Calculated properties

At the r2SCAN level, Ga₂Ir₂La₃ (Pbcm) shows a mean Bader charge (La) of 1.33 e, a mean Bader charge (Ir) of -1.57 e and a mean Bader charge (Ga) of -0.43 e.

According to r²SCAN+SOC, ZnPb₂SSe₂ (Imm2) has a hole mass (harmonic mean over directions) of 0.724 m_e.

According to HSE06, ordered In₀.₅Al₁.₅S₃ (R3) has a calculated least direct gap of 3.39 eV, a calculated band gap with spin-orbit coupling of 3.14 eV, a density of 3.53 g/cm³ and an energy above competing phases of 62 meV/atom.

At the r2SCAN level, RhSbS (P2₁3) shows a powder d of 28.4 pm/V, a largest d with pump and harmonic polarised alike of 38.8 pm/V, a refractive index of 4.199 and a Miller ratio of 0.006 pm/V.

At the r²SCAN+U level, TiBO3 (C2/c) shows a percent change of axes for 1 percent of volume (a) of 0.22, a percent change of axes for 1 percent of volume (b) of 0.23 and a percent change of axes for 1 percent of volume (c) of 0.50.

At the full matrix elements in PBEsol, on HSE06's bands level, calcite-type InBO₃ (remark: not converged) shows a hole mobility from full matrix elements of 5.9 cm²/(V s).

According to r²SCAN+rVV10, tin-119 Mössbauer spectra of Sn₂UTl₃S₆ (C2/m) has an isomer shift against CaSnO3 or SnO2 (Sn) of 3.88 mm/s, a quadrupole splitting (Sn) of 0.06 mm/s, a field gradient Vzz (Sn) of -0.67 ×10²¹ V/m² and a field gradient's asymmetry (Sn) of 0.07.

According to r2SCAN, B2 GaNi (Pm-3m) has a shear modulus of 50.5 GPa, a Young's modulus of 138 GPa, a Poisson ratio of 0.37, a density of 8.95 g/cm³, a hydrostatic bulk modulus of 178 GPa and a universal anisotropy index of 4.2.

At the r2SCAN level, Ag₄Sc₃Si₄ (Immm) shows a states at the Fermi level per eV per atom of its element (Sc 3d) of 0.79, a states at the Fermi level per eV per atom of its element (Ag 4d) of 0.065 and a states at the Fermi level per eV per atom of its element (Si 3p) of 0.30.

According to r2SCAN, InY₂La₅ (Fmm2) has an energy of formation of -0.17 eV per atom.

At the r²SCAN+rVV10 level, rhombohedral antimony(0001) with a cubic Co₂MnSi(111) overlayer shows a work of separation of 2.39 J/m², a shortest distance across of 2.54 Å and a contact potential of -0.72 eV.

At the r²SCAN with HSE06 band edges level, interstitial S in Zn3SeS2 (Cc) shows a transition level above valence band (+1/0) of 0.64 eV, a transition level below conduction band (+1/0) of 2.34 eV, a transition level above valence band (0/-2) of 2.90 eV and a transition level below conduction band (0/-2) of 0.09 eV.

At the r²SCAN+U level, MnVSbO6 (Pbcn) shows a gap slope with pressure of -47.7 meV/GPa, a calculated gap slope with log volume of 7.07 eV, a calculated least direct gap slope with log volume of 7.83 eV, a log moment slope with log volume of -0.18 and a hydrostatic bulk modulus of 148 GPa.

At the r²SCAN+rVV10 level, Y₀.₃₅Si₀.₃B₀.₂₇Al₀.₀₈O₁.₆₅ glass (remark: a learned potential made the glass) shows a harmonic heat capacity (500 K) of 0.753 J/(g K) and a harmonic heat capacity (600 K) of 0.796 J/(g K).

According to r2SCAN, TaSc₂B₆ (P6/mmm) has a quadrupole coupling size (Ta) of 1207 MHz, a highest NQR line (Ta) of 259 MHz, a field gradient Vzz (B) of 0.33 ×10²¹ V/m², a field gradient's asymmetry (B) of 0.87, a quadrupole coupling size (B) of 0.326 MHz and a highest NQR line (B) of 0.183 MHz.

According to PBEsol, Nb₂PbO₆ (C2/m) ((001)-plane biaxial strain: +3%, cell clamped out of plane) has a lowest optical phonon at the zone centre (negative if imaginary) of 27.05 cm⁻¹.